Task: estimate the r²SCAN+U+rVV10 result for Mn3ZnO7 (R-3).
Answer: conduction-band effective mass 1.70 m_0